Simulation summary

With LDA, we obtain for Pb3SnS8 (R-3) (remark: doubtful: it includes the strain energy of another functional's geometry) a mixing energy relative to PbS2 and SnS2 in the Pa-3 structure of -0.855 meV atom⁻¹.